First-principles data

r2SCAN gives Na3AlF6 in P21/c an E<sub>f</sub> of -3.40 eV atom⁻¹. Experiment gives it a formation enthalpy of -3301.2 kJ/mol.